First-principles data

YbFe6Ge6 (P6/mmm, No. 191) was studied in r2SCAN meta-GGA, where its unit cell volume equals 184.1 Å³ and its number of formula units Z equals 1.
C15 NaPt2 was studied in r2SCAN+rVV10, where its conventional cell volume equals 417.8 Å³ and its number of atoms in the cell equals 24.
Within r2SCAN+U, BaNiSb2O6 (R3, No. 146) is found to have a conventional cell volume (hexagonal axes) of 403.8 Å³, a number of atoms in the cell of 30 and a volume per atom of 13.46 Å³.
Within GGA-PBEsol, CaZrPt6B (P4mm, No. 99) is found to have a volume of the conventional unit cell of 141.2 Å³ and a number of atoms in the cell of 9.